[r²SCAN] BaAl2 (P6/mmm): reflection dip wavelength λ_dip = 650 nm, R at the reflectance dip = 21 %
[HSE06] Na3NpSn2Se6 (C2/m): calculated energy band gap = 0.00 eV
[r²SCAN] RbCaPbF7 (Cmcm): magnitude of e²qQ/h at the Ca site = 1.59 MHz, maximum calcium nuclear quadrupole resonance (NQR) frequency = 0.314 MHz, lead electric field gradient (V_zz) = 4.69 ×10²¹ V/m², Pb-site field-gradient asymmetry parameter = 0.88
[HSE06] AgMnF4 (I41md): maximum absolute site-projected moment within Mn spheres = 3.30 μB
[r²SCAN+rVV10] C10H4N2S4 (P21/c): elastic stiffness C11 = 17.3 GPa, elastic stiffness C12 = 8.3 GPa, elastic stiffness C13 = 5.8 GPa, elastic stiffness C22 = 32.0 GPa, elastic stiffness C23 = 7.7 GPa, elastic stiffness C33 = 22.2 GPa
[r²SCAN+rVV10] InP(110) on top of Ba3Nb2O8(01-12): separation work = 0.99 J m⁻², minimum atom–atom distance between film and substrate = 2.20 Å, dipole potential step across the interface = 1.69 eV
[HSE06] beta-lithium phosphate, Cu incorporated on the Li sublattice, site 2a: 0 0.16 0: charge-state transition level (+/0) referenced to the VBM = 2.56 eV, charge-state transition level (+/0) under the CBM = 5.45 eV, charge-state transition level (0/2-) referenced to the VBM = 7.41 eV, charge-state transition level (0/2-) under the CBM = 0.60 eV
[MACE-MPA-0 (machine-learned potential)] Rh5Ni (P4/mmm), under uniaxial strain of +2% in the [001] direction, other dimensions fixed (remark: without LO-TO splitting): highest Γ-point phonon frequency = 205 cm-1
[r²SCAN] Ca3YMg2C6P4 (P3m1): mass density = 2.67 g cm⁻³, cohesive energy = 5.37 eV/atom, D(E_F) = 0.146 per eV per atom
[r²SCAN+rVV10] SrPbS2 (P4/mmm): m*_DOS (electrons) = 0.38 m_e, N_c at 300 K = 5.9e+18 per cm³, energy difference between the first and second conduction bands = 0.37 eV, effective mass (holes) = 0.18 m_e, m*_DOS,h = 0.27 m_e, effective valence band density of states (300 K) = 3.6e+18 per cm³
[r²SCAN] LaMgPd2In4 (Amm2): magnitude of e²qQ/h at the Mg site = 6.10 MHz, maximum magnesium nuclear quadrupole resonance (NQR) frequency = 1.71 MHz
[r²SCAN with independent particles and HSE06's gap, where absorption reaches 1 per μm] BiO2 (bismuth dioxide) (C2/c) (remark: by direct transitions alone, 0.16 eV above the indirect gap): E(α = 1 μm⁻¹) = 2.41 eV
[r²SCAN] PtCuZn2 (I4/mmm): elastic stiffness C11 = 197 GPa, elastic stiffness C12 = 140 GPa, elastic stiffness C13 = 153 GPa, elastic stiffness C33 = 198 GPa, elastic stiffness C44 = 72.0 GPa, elastic stiffness C66 = 73.9 GPa
[r²SCAN] MgBe5N4 (R3m): mass density = 2.88 g cm⁻³, formation energy ΔE_cp relative to the most competing phases = 62 meV atom⁻¹, cohesive energy = 5.14 eV/atom
[r²SCAN] Sr2Zn2Sn (C2/m): volume-normalized absorption cross section of a small nanosphere in water (400–700 nm) = 17 μm²/μm³, volume-normalized absorption cross section of a small nanosphere in water (700–1350 nm) = 6.2 μm²/μm³
[r²SCAN] VRhPt2 (Amm2): abs(m_spin) on Rh (SOC) = 0.39 μB, abs(m_spin) on Pt (SOC) = 0.13 μB, total m_s (with SOC) = 0.29 μB per formula unit
[r²SCAN+rVV10] ZrGeTe4 (Cmc21), (010) surface: surface EA (semi-local DFT) = 4.32 eV, surface ionisation energy I at the semilocal level = 4.71 eV
[r²SCAN+rVV10] K3LiBr4 (R-3c): formation energy from the elements = -1.88 eV/atom
[r²SCAN] ZrPt9Zn2 (P4/mmm) (remark: metallic, and in good metals electrons carry most of the heat): bulk-to-shear modulus ratio = 2.73, longitudinal wave velocity = 4.43 km s⁻¹, transverse speed of sound = 2.20 km s⁻¹, mean sound velocity v_m = 2.47 km s⁻¹, Debye characteristic temperature = 296 K, minimum phonon thermal conductivity = 0.80 W m-1 K-1
[r²SCAN] CaIn6Sn (P4/mmm): g(E_F) = 0.45 per eV per atom
[r²SCAN+U] kieserite-type MnSeO4·H2O, T/K = 300: median group velocity v_g of the heat carriers = 2.1 km s⁻¹
[r²SCAN+rVV10] Na2Pb2O3 (C2/m): electron effective mass = 0.76 m_e
[r²SCAN] CaNi2Sb2 (I4/mmm): Ca 3d partial density of states at the Fermi level per eV per Ca atom = 0.27, Ni 3d partial density of states at the Fermi level per eV per Ni atom = 0.55, Sb 5s partial density of states at the Fermi level per eV per Sb atom = 0.035, Sb 5p partial density of states at the Fermi level per eV per Sb atom = 0.30
[HSE06] SmMoO4Cl (C2/m) (remark: 4f levels left out): calculated minimum direct band gap = 4.28 eV
[r²SCAN+rVV10 with HSE06 band edges] InAl2Sb3 (Cc), Sb on the Al site, 4a position (0.0, 0.42, 1.0), optimal growth conditions for forming this defect: defect formation enthalpy with the Fermi energy at midgap = 1.69 eV
[r²SCAN] TiAuIn (F-43m): frequency of the strongest IR mode = 198 cm-1, maximum IR mode intensity = 533 km/mol, sum of IR intensities = 603 km/mol, highest polar LO phonon frequency = 213 cm-1
[r²SCAN] Ir2TiAl (I4/mmm): total magnetic moment per atom = 0.00 μB/atom
[r²SCAN+rVV10] double perovskite Cs2KEuCl6: effective valence band density of states (300 K) = 2.2e+20 per cm³, energy offset ΔE to the next same-spin valence band = 0.00 eV, energy distance to the opposite-spin VBM = 0.31 eV
[r²SCAN+U] SnV3O8 (P1), T/K = 600: lattice thermal conductivity (k_L) = 5.0 W m-1 K-1, lattice thermal conductivity without isotope scattering = 5.0 W m-1 K-1, κ_ph with boundary scattering for 100 nm grains = 3.9 W m-1 K-1, phonon thermal diffusivity = 1.4 mm²/s, C_V/V = 3.67 MJ/(m³ K), specific-heat-weighted anharmonic phonon linewidth in percent of frequency = 3.0
[DD-RSH-CAM] MgSO4 (magnesium sulfate) (Cmcm), O self-interstitial: charge-state transition level (+/0) referenced to the VBM = 2.98 eV, charge-state transition level (+/0) under the CBM = 7.73 eV, charge-state transition level (0/2-) referenced to the VBM = 6.22 eV, charge-state transition level (0/2-) under the CBM = 4.48 eV
[r²SCAN+rVV10] C12H10CuN6O3 (P-1): copper electric field gradient (V_zz) = -8.59 ×10²¹ V/m², Cu-site field-gradient asymmetry parameter = 0.31, magnitude of e²qQ/h at the Cu site = 45.7 MHz, maximum copper nuclear quadrupole resonance (NQR) frequency = 23.2 MHz
[r²SCAN] Li4BiGaO6 (C2): mean atoms-in-molecules (AIM) charge on Li = 0.91 e, mean atoms-in-molecules (AIM) charge on Bi = 2.56 e, mean atoms-in-molecules (AIM) charge on Ga = 1.95 e, mean atoms-in-molecules (AIM) charge on O = -1.35 e